Calculated properties

SrPrCrO4 [I4mm] was studied in DFT (r2SCAN) (remark: 4f moments left out), where its net moment equals 0.00 μB per formula unit.
ZrMnFe₄ [F4̄3m, No. 216] was studied in DFT (r2SCAN), where its net moment equals 12.07 μB per formula unit.
Hf₃NbPb₂C₂ [P3m1, No. 156] was studied in DFT (r2SCAN), where its net moment equals 0.00 μB per formula unit.
Bi₂FeO₆ [P321, No. 150] was studied in r2SCAN+U+rVV10, where its net moment equals 4.48 μB per formula unit.
La₃CoZn₂ [Pnma, No. 62] was studied in DFT (r2SCAN), where its net moment equals 0.26 μB per formula unit.
Ni₂RuAl₂Te [P4/nmm, No. 129] was studied in DFT (r2SCAN), where its net moment equals 0.00 μB per formula unit.
CsBaBi [F4̄3m, No. 216] was studied in DFT (PBE), where its net moment equals 0.00 μB per formula unit.
Within r2SCAN+U, BaV4O9 [P2/c] is found to have a net moment of 0.00 μB per formula unit.
Within DFT (r2SCAN), SrRuTeO₆ [P312, No. 149] (remark: other calculations of this phase find no net moment) is found to have a net moment of 2.00 μB per formula unit.
sodium tricyanomethanide (NaC₄N₃) [Pmmn, No. 59] was studied in DFT (r2SCAN), where its net moment equals 0.00 μB per formula unit.
HfV₃O₉ [Cc, No. 9] was studied in r2SCAN+U, where its net moment equals 0.00 μB per formula unit.
Within DFT (r2SCAN), NbCr2Pt8 [Immm] is found to have a net moment of 0.00 μB per formula unit.
Within DFT (r2SCAN), CaLa₂Si₂S₂ [R3̄m, No. 166] is found to have a net moment of 0.00 μB per formula unit.
Within r2SCAN+U, Ca3CoIrO6 [C2/c] is found to have a net moment of 0.00 μB per formula unit.
Mg₂Sc₂Co [I4/mmm, No. 139] was studied in PBEsol+SOC (remark: other calculations of this phase find no net moment), where its net moment equals 0.64 μB per formula unit.
Within WC, NbAgCo4 [F-43m] (remark: doubtful) is found to have a net moment of 2.84 μB per formula unit.
Within DFT (r2SCAN), phase III thallous nitrate is found to have a net moment of 0.00 μB per formula unit.
Within DFT (r2SCAN), LaRuSi [P4/nmm, No. 129] is found to have a net moment of 0.00 μB per formula unit.
Ti₄Ge₂N₃ [P6₃/mmc, No. 194] was studied in DFT (r2SCAN), where its net moment equals 0.00 μB per formula unit.
La4SeSI4 [R-3m] was studied in optB86b-vdW, where its net moment equals 0.00 μB per formula unit.
Within DFT (r2SCAN), ScFe₂Co₃ [P4/mmm, No. 123] is found to have a net moment of 10.01 μB per formula unit.
Ti4Nb2CdB10O2 [P-6m2] was studied in DFT (r2SCAN), where its net moment equals 0.00 μB per formula unit.
Lu₃Ge₄ [Cmcm, No. 63] was studied in DFT (r2SCAN), where its net moment equals 0.00 μB per formula unit.
Within HSEsol, KSmF₄ [Pnma, No. 62] (remark: other calculations of this phase find no net moment) is found to have a net moment of 5.00 μB per formula unit.